Computed values

PBEsol run on magnesium platinum silicide (MgPtSi) (space group No. 216), wavelength: 633, thickness: 10 finished: yellowness b* = 40, chroma C* = 40, share of sunlight that a flat surface absorbs = 24 %, transmittance of daylight through a film 10 nm thick = 62 %, width of the hyperbolic range of photon energy = 0.00 eV, contrast of the reflectance between polarisations at 633 nm = 0 points
PBEsol run on LiMg2HgCd2 (space group Pmma), wavelength: 250, thickness: 10 finished: yellowness b* = 1, chroma C* = 1, share of sunlight that a flat surface absorbs = 18 %, transmittance of daylight through a film 10 nm thick = 20 %, width of the hyperbolic range of photon energy = 0.00 eV, contrast of the reflectance between polarisations at 250 nm = 2 points
PBEsol run on Ni2SiP3 (space group No. 4), wavelength: 633, thickness: 10 finished: yellowness b* = -2, chroma C* = 3, share of sunlight that a flat surface absorbs = 43 %, transmittance of daylight through a film 10 nm thick = 12 %, width of the hyperbolic range of photon energy = 0.00 eV, contrast of the reflectance between polarisations at 633 nm = 3 points
PBEsol run on SrCu2Ga intermetallic (space group No. 166), wavelength: 633, thickness: 10 finished: yellowness b* = 12, chroma C* = 12, share of sunlight that a flat surface absorbs = 33 %, share of daylight that a film 10 nm thick passes = 50 %, width of the hyperbolic range of photon energy = 0.00 eV
PBEsol run on lithium niobium rhodium telluride (Li17Nb3Rh2Te8) (space group No. 129), wavelength: 633, thickness: 10 finished: yellowness b* = 3, chroma C* = 4, share of sunlight that a flat surface absorbs = 71 %, transmittance of daylight through a film 10 nm thick = 59 %, width of the hyperbolic range of photon energy = 0.00 eV, contrast of the reflectance between polarisations at 633 nm = 7 points
r2SCAN run on PtCdSn intermetallic (space group No. 216), wavelength: 633, thickness: 10 finished: yellowness b* = 11, chroma C* = 21, share of sunlight that a flat surface absorbs = 29 %, transmittance of daylight through a film 10 nm thick = 52 %, width of the hyperbolic range of photon energy = 0.00 eV, contrast of the reflectance between polarisations at 633 nm = 0 points
r2SCAN+rVV10 run on KCu4P2 (space group R-3m), wavelength: 633, thickness: 10 finished: yellowness b* = -6, chroma C* = 7, share of sunlight that a flat surface absorbs = 56 %, transmittance of daylight through a film 10 nm thick = 42 %, width of the hyperbolic range of photon energy = 1.09 eV, contrast of the reflectance between polarisations at 633 nm = 4 points
PBE run on KBaAg (space group Cmcm), wavelength: 530, thickness: 10 finished: yellowness b* = 7, chroma C* = 7, share of sunlight that a flat surface absorbs = 41 %, share of daylight that a film 10 nm thick passes = 62 %, width of the hyperbolic range of photon energy = 0.00 eV
PBEsol run on strontium tantalum technetium oxide (Sr2TaTcO6) (space group No. 225), wavelength: 633, thickness: 10 finished: yellowness b* = -15, chroma C* = 17, share of sunlight that a flat surface absorbs = 68 %, share of daylight that a film 10 nm thick passes = 75 %, width of the hyperbolic range of photon energy = 0.00 eV